DFT results

When YMnGaO5 (space group Pbam) is calculated with r2SCAN+U, the nearest neighbours (Ga–O) is 1.87 Å, the nearest neighbours (Mn–O) is 1.88 Å and the nearest neighbours (Y–O) is 2.32 Å. We ran r²SCAN on Ag4InAl2 (space group P3m1, No. 156) and found that its nearest neighbours (Ag–Al) is 2.73 Å, its nearest neighbours (Ag–Ag) is 2.90 Å and its nearest neighbours (In–In) is 3.00 Å. When NiRhP (space group P-62m, No. 189) is calculated with r²SCAN, the nearest neighbours (Ni–P) is 2.23 Å and the nearest neighbours (Rh–P) is 2.31 Å. We ran r2SCAN+U on lanthanum nickel manganite (La2NiMnO6) (space group C2/m, No. 12) and found that its nearest neighbours (Mn–O) is 1.90 Å, its nearest neighbours (Ni–O) is 2.03 Å and its nearest neighbours (La–O) is 2.40 Å. We ran r2SCAN+rVV10 on C6H9N3S3 (space group P63/m, No. 176) and found that its nearest neighbours (C–H) is 1.09 Å, its nearest neighbours (C–N) is 1.33 Å and its nearest neighbours (C–S) is 1.74 Å. We ran r2SCAN+rVV10 on KRuCl4 (space group P-1, No. 2) and found that its nearest neighbours (Ru–Cl) is 2.34 Å and its nearest neighbours (K–Cl) is 3.10 Å. We ran r²SCAN on CaFe2Al2C (space group P4/mmm) and found that its nearest neighbours (Fe–C) is 1.95 Å, its nearest neighbours (Fe–Al) is 2.48 Å and its nearest neighbours (Ca–C) is 2.87 Å. We ran r²SCAN on TaNb2In (space group Cmmm, No. 65) and found that its nearest neighbours (Ta–Nb) is 2.88 Å and its nearest neighbours (In–In) is 2.89 Å. When PtZr6Cl15 (space group Im-3m, No. 229) is calculated with r2SCAN+rVV10, the nearest neighbours (Zr–Cl) is 2.56 Å and the nearest neighbours (Pt–Zr) is 2.58 Å. When Ba3Cu2O4Cl2 (space group Pmma, No. 51) is calculated with r²SCAN, the nearest neighbours (Cu–O) is 1.98 Å, the nearest neighbours (Cu–Cl) is 2.61 Å, the nearest neighbours (Ba–O) is 2.65 Å and the nearest neighbours (Ba–Cl) is 3.17 Å. We ran r²SCAN on Ba2La2ZnW2O12 (space group R-3, No. 148) and found that its nearest neighbours (W–O) is 1.85 Å, its nearest neighbours (Zn–O) is 2.11 Å, its nearest neighbours (La–O) is 2.47 Å and its nearest neighbours (Ba–O) is 2.67 Å. We ran r2SCAN+rVV10 on CeBr2Cl (space group Cmcm, No. 63) and found that its nearest neighbours (Ce–Cl) is 2.78 Å and its nearest neighbours (Ce–Br) is 3.05 Å. We ran r²SCAN on Ca3Pt4Si2 (space group C2/m, No. 12) and found that its nearest neighbours (Pt–Si) is 2.33 Å and its nearest neighbours (Ca–Pt) is 2.93 Å. We ran r²SCAN on Ba2CaAu3Sn4 (space group P-4m2, No. 115) and found that its nearest neighbours (Au–Sn) is 2.74 Å, its nearest neighbours (Ca–Sn) is 3.05 Å and its nearest neighbours (Ba–Sn) is 3.65 Å. We ran r²SCAN on ZrRhCu (space group Cmcm, No. 63) and found that its nearest neighbours (Cu–Cu) is 2.54 Å, its nearest neighbours (Rh–Cu) is 2.62 Å and its nearest neighbours (Zr–Rh) is 2.72 Å. When RbCe2Br6 (space group C2/c, No. 15) is calculated with r2SCAN+U, the nearest neighbours (Ce–Br) is 2.98 Å and the nearest neighbours (Rb–Br) is 3.46 Å. When Eu6AsO12 (space group R-3, No. 148) is calculated with r²SCAN, the nearest neighbours (As–O) is 1.88 Å and the nearest neighbours (Eu–O) is 2.20 Å. We ran r²SCAN on Fe5Co3 (space group R-3m, No. 166) and found that its nearest neighbours (Fe–Co) is 2.45 Å and its nearest neighbours (Fe–Fe) is 2.46 Å. When C12H15NO5S (space group P21, No. 4) is calculated with r2SCAN+rVV10, the nearest neighbours (H–N) is 1.01 Å, the nearest neighbours (C–H) is 1.08 Å, the nearest neighbours (C–O) is 1.22 Å, the nearest neighbours (C–C) is 1.39 Å and the nearest neighbours (O–S) is 1.43 Å. When MgPd6Sb2 (space group P-62m, No. 189) is calculated with r²SCAN, the nearest neighbours (Pd–Sb) is 2.63 Å and the nearest neighbours (Mg–Pd) is 2.65 Å. When LaNi3Ge2 (space group P63/mmc) is calculated with r²SCAN, the nearest neighbours (Ni–Ge) is 2.36 Å, the nearest neighbours (Ni–Ni) is 2.53 Å and the nearest neighbours (La–Ge) is 3.12 Å. When Zr4V4Ni3Ru (space group Amm2, No. 38) is calculated with r²SCAN, the nearest neighbours (Ni–Ni) is 2.46 Å, the nearest neighbours (V–Ni) is 2.46 Å, the nearest neighbours (V–Ru) is 2.50 Å and the nearest neighbours (Zr–Ni) is 2.93 Å. When ScFeSi (space group I4/mmm, No. 139) is calculated with r²SCAN, the nearest neighbours (Fe–Si) is 2.45 Å and the nearest neighbours (Sc–Si) is 2.74 Å. We ran r²SCAN on Pd2AgB (space group R-3m, No. 166) and found that its nearest neighbours (Pd–B) is 2.12 Å and its nearest neighbours (Pd–Ag) is 2.87 Å.